1. amorphous silicon lanthanum phosphorus oxide (La/(Si+La+P) = 0.06, P/(Si+La+P) = 0.05): r2SCAN+rVV10 (remark: a learned potential made the glass) ρ 2.486 g/cc, Young modulus 62.705 GPa, avg. CN of cations 4.124, bond length averaged over all bonds 1.693 angstrom, ΔE_form -2.969 eV/atom
2. a-Ge–Te–S (33 at.% Ge, 49 at.% Te and 18 at.% S): r2SCAN+rVV10 (remark: a learned potential made the glass) ρ 4.78 g/cc
3. monoclinic Al₂₃GdGe₆O₄₈ (Pm, No. 6): PBE0 mass density 4.24 g/cc, signed distance to the hull of all other phases (positive above) 34 meV/atom
4. Nb2BC (Cmcm): DFT (PBEsol) mass density 7.67 g/cc, signed distance to the hull of all other phases (positive above) 30 meV/atom, electronic density of states at the Fermi level N(E_F) 0.35 per eV per atom
5. tetragonal Ga₇Ca₂Ge (P4̄m2, No. 115): r2SCAN meta-GGA mass density 5.28 g/cc, signed distance to the hull of all other phases (positive above) 47 meV/atom, energy of cohesion 3.16 eV/atom, electronic density of states at the Fermi level N(E_F) 0.21 per eV per atom
6. tetragonal MoNb₅Sb₂ (I4/mcm, No. 140): r2SCAN meta-GGA mass density 8.91 g/cc, signed distance to the hull of all other phases (positive above) 214 meV/atom, energy of cohesion 5.47 eV/atom, electronic density of states at the Fermi level N(E_F) 1.01 per eV per atom
7. monoclinic Au₂La₂Mg₂Si₃Ge (C2, No. 5): r2SCAN meta-GGA mass density 7.190 g/cc, average distance from each atom to its closest neighbor 2.650 angstrom, a 6.088 angstrom, unit-cell parameter b 10.92 angstrom, c-axis length 6.094 angstrom, lattice parameter β (conventional cell) 90.52 degrees
8. Au3IrOF4 (P-1): r2SCAN meta-GGA mass density 10.63 g/cc, signed distance to the hull of all other phases (positive above) 40 meV/atom, energy of cohesion 3.56 eV/atom, electronic density of states at the Fermi level N(E_F) 0.15 per eV per atom
9. triclinic Au₄TiLa₂O₂ (P1̄, No. 2): r2SCAN meta-GGA mass density 11.33 g/cc, signed distance to the hull of all other phases (positive above) 84 meV/atom, energy of cohesion 5.25 eV/atom, electronic density of states at the Fermi level N(E_F) 0.35 per eV per atom
10. BaCaSi (Pnma): r2SCAN+rVV10 mass density 3.49 g/cc, signed distance to the hull of all other phases (positive above) -39 meV/atom, energy of cohesion 3.64 eV/atom
11. tetragonal In₂CuSrGe (I4mm, No. 107): r2SCAN meta-GGA mass density 6.561 g/cc, average distance from each atom to its closest neighbor 2.693 angstrom, a 4.472 angstrom, c-axis length 11.47 angstrom, Cu-site bond length averaged over the 5 nearest neighbours 2.618 angstrom
12. tetragonal SnZnTl₂S₄ (I4̄2m, No. 121): r2SCAN+rVV10 mass density 6.16 g/cc, signed distance to the hull of all other phases (positive above) 30 meV/atom, energy of cohesion 3.37 eV/atom
13. monoclinic NpPb₂Na₃Se₆ (C2/m, No. 12): r2SCAN+rVV10 mass density 6.24 g/cc
14. trigonal Tc₃CO (P3̄m1, No. 164): r2SCAN meta-GGA mass density 9.17 g/cc, signed distance to the hull of all other phases (positive above) 20 meV/atom, energy of cohesion 6.38 eV/atom, electronic density of states at the Fermi level N(E_F) 0.19 per eV per atom
15. Y2PdGa2 (P4/mbm): r2SCAN meta-GGA (remark: elastically unstable) mass density 6.70 g/cc
16. tetragonal CuK₄TlO₂S (P4/mmm, No. 123): HSE06 hybrid DFT mass density 3.312 g/cc, average distance from each atom to its closest neighbor 2.456 angstrom, a 5.250 angstrom, c-axis length 8.885 angstrom, Tl-site bond length averaged over the 2 nearest neighbours 2.649 angstrom